DFT results

r2SCAN+rVV10 predicts that trigonal Ge2Sb2Te5 has a cell volume V (9 atoms) of 272.7 Å³.

r2SCAN meta-GGA gives Y5Pt3 in P63/mcm a cell volume V of 382.6 Å³ and a number of atoms in the cell of 16.